crystal & space group & system & theory & result \\
\hline
Tl2MnPdF6 & P4/mmm & transition: Néel & PBE force theorem & force-theorem Weiss temperature -288 K; magnon bandwidth from the magnetic force theorem 443 meV; speed of spin waves within the force-theorem approach 32.6 km s⁻¹ \\
Fe2P-type MnFeP & - & transition: Curie & PBE force theorem & force-theorem Weiss temperature 1092 K; magnon bandwidth from the magnetic force theorem 506 meV; Dsw (magnetic force theorem) 336 meV Å² \\